Calculated properties

Crystal & Space group & Functional & Result \\
\hline
hexagonal Ag$_4$GeIn & P-6m2, hexagonal & PET-MAD-S 1.6 (machine-learned potential) & cell volume 111.4 Å³; number of formula units Z 1 \\
trigonal H$_2$Mg$_9$Mo$_4$N$_{16}$O$_2$W$_4$ & P-3m1, trigonal & r2SCAN+rVV10 & volume of the conventional unit cell 344.1 Å³; number of formula units Z 1; volume per atom 9.300 Å³ \\
Co1 Pt1 Ru5 Ta5 & #44 & DFT-r2SCAN & cell volume V (24 atoms) 365.3 Å³; volume per atom 15.22 Å³ \\
orthorhombic Cl$_5$Fr$_2$Na$_3$ & Immm, orthorhombic & r2SCAN+rVV10 & volume of the unit cell (20 atoms) 627.8 Å³ \\
PtAu2Sn4 & C2/m & r2SCAN+rVV10 & cell volume V 318.2 Å³; number of atoms in the cell 14 \\
hexagonal La$_2$Rh$_3$Zn & P6$_3$/mmc, hexagonal & DFT-r2SCAN & cell volume V (Z = 2) 227.4 Å³ \\
tetragonal Mn$_4$Pd$_5$Sn$_4$ & P-4m2, tetragonal & DFT-r2SCAN & conventional cell volume (Z = 1) 240.5 Å³ \\
hexagonal Al$_3$CoSi$_2$Ti$_3$ & P-62m, hexagonal & DFT-r2SCAN & cell volume (Z = 1) 131.0 Å³ \\
orthorhombic CHf$_2$N$_3$V$_2$ & Cmmm, orthorhombic & r2SCAN+rVV10 & conventional cell volume (16 atoms) 167.3 Å³ \\
tetragonal Au$_2$InZn$_3$ & P-4m2, tetragonal & optB88-vdW & unit-cell volume (6 atoms) 121.8 Å³ \\
W2RuB2 & P4/mbm & DFT-PBEsol & unit cell volume (10 atoms) 110.7 Å³ \\
orthorhombic AuCa$_2$Sr & Pnma, orthorhombic & DFT-r2SCAN & unit-cell volume 562.9 Å³; number of atoms in the cell 16 \\